Calculated properties

We ran DFT-PBEsol on a 2D form of Sb2S2Te (bilayer, parallel stacking, S over Te) and found that its electron affinity is 4.79 eV.

We ran DFT-r2SCAN on platinum silicide [C2/m] and found that its bulk modulus is 169 GPa.

We ran r²SCAN+U on CrSiF6 [P-1] (absolute temperature 600 K) and found that its frequency below which heat is carried (50%) is 69 cm-1 and its frequency below which heat is carried (90%) is 641 cm-1.

We ran DFT (LDA) on BeHgZnTe3 [Imm2] and found that its formation energy is -0.26 eV per atom.

When a Co atom occupying a Li lattice site in Li8Nb2O9 [P-1] (2i Wyckoff site with reduced coordinates (0.29, 0.63, 0.05)) is calculated with r²SCAN with HSE06 band edges (remark: further charges may be stable), the zero phonon line (hole capture at charge 0) is 3.56 eV, the relaxation energy (hole capture at charge 0) is 1.13 eV, the mean phonon energy (hole capture at charge 0) is 61 meV, the lower bound on the Huang Rhys factor (hole capture at charge 0) is 18.5, the classical barrier to nonradiative capture (hole capture at charge 0) is 1.29 eV and the emission peak if radiative (hole capture at charge 0) is 2.42 eV.

We ran SevenNet-l3i5 (machine-learned potential) on ZrWCoSi2 [I-4m2] (biaxially strained by +3% in the (110) plane, cell otherwise fixed) (remark: without LO-TO splitting) and found that its highest zone-center phonon frequency is 432 cm⁻¹.

We ran DFT-r2SCAN on LaSe2F [Cm] and found that its formation energy is -2.44 eV per atom.

We ran DFT-r2SCAN on Zr3RuO [Cmcm] and found that its quadrupole coupling size (O) is 0.717 MHz and its highest NQR line (O) is 0.215 MHz.

We ran DFT-r2SCAN on ScTa2NbC4 [P2/m] and found that its unscreened plasma energy of free electrons is 5.55 eV, its least unscreened plasma energy over polarisations is 5.26 eV, its lowest plasmon is 22.44 eV, its sunlight absorbed by an opaque piece is 46 %, its daylight through a 10 nm film is 46 % and its width of hyperbolic range is 0.00 eV.

We ran DFT-r2SCAN on Ca4HfAs4 [P-43n] and found that its formation energy is -1.30 eV per atom.

When holes in the valence band of Cd3ZnSe4 [P-43m] is calculated with HSE06 + SOC, the highest power factor over relaxation time (with a coefficient of at least 100 microvolt per K, 600 K) is 23 ×10¹⁰ W/(m K² s).

We ran r²SCAN with HSE06 band edges on Sc on Mg's site in MgNH [P6/m] (site 6j at 0.07 0.43 0, in equilibrium with the phases into which the crystal would decompose) (remark: further charges may be stable) and found that its formation energy with Fermi level at valence band top (charge +1) is -1.32 eV and its formation energy with Fermi level at valence band top (charge 0) is 2.07 eV.

We ran SevenNet-l3i5 (machine-learned potential) on ScCuAlSn [Pmmm] and found that its bulk modulus is 82 GPa.

When InHF2 [C2/m] is calculated with N12, the mean electronic relative permittivity is 2.661 and the long-wavelength refractive index (mean over directions) is 1.631.

We ran DFT-r2SCAN on Ba2CaB2S6 [C2/m] and found that its gap slope with pressure is -16.1 meV/GPa, its calculated gap slope with log volume is 0.65 eV, its calculated least direct gap slope with log volume is 0.90 eV and its hydrostatic bulk modulus is 40.5 GPa.

When TiSnS4 [C2/m] is calculated with r²SCAN+rVV10, the colour CIELAB (L*) is 65, the colour CIELAB (a*) is 0.00, the colour CIELAB (b*) is 11 and the colour CIELAB (C*) is 11.

We ran DFT-r2SCAN on TaPd2Au6 [C2/m] and found that its interband ε2 (0.5 eV) is 67, its interband ε2 (0.75 eV) is 40, its interband ε2 (1 eV) is 28, its interband ε2 (1.25 eV) is 27, its interband ε2 (1.5 eV) is 26 and its interband ε2 (2 eV) is 26.

We ran DFT-r2SCAN on Ag2HgSnTeS3 [Cm] and found that its volume is 26.6 Å³ per atom.

We ran r²SCAN+rVV10 on CsTl2F3 [Pmc2_1] and found that its calculated band gap is 2.73 eV.

We ran r²SCAN+rVV10 on InTeS [Cmcm] and found that its interband ε2 (3 eV) is 9.5 and its interband ε2 (5 eV) is 9.2.

When ScAgCuZn [F-43m] is calculated with PET-MAD-S 1.6 (machine-learned potential), the longitudinal speed of sound in a polycrystal is 4.030 km/s, the transverse speed of sound in a polycrystal is 1.641 km/s and the elastic Debye temperature is 219.5 K.

We ran r²SCAN with HSE06 band edges on a Mo atom occupying an As lattice site in arsenic pentoxide [P2_12_12_1] (4a site at x = 0.12, y = 0.65, z = 0.9, in equilibrium with the competing phases the host would decompose into) and found that its formation energy with Fermi level at valence band top (charge +1) is -1.68 eV, its formation energy with Fermi level at valence band top (charge 0) is 1.02 eV and its formation energy with Fermi level at valence band top (charge -1) is 4.81 eV.

We ran DFT-r2SCAN on an isolated Cu impurity in TaWMo [Fmm2] and found that its heat of solution of Cu is 1.35 eV, its heat of solution of Cu at saturation is 1.35 eV, its change of volume by one atom of Cu is -4.0 Å³ and its excess of the heat at saturation over that from the element is 0.00 eV.

We ran DFT-HSE06 on Co4Sb4SeS3 [R3] and found that its calculated band gap is 1.32 eV.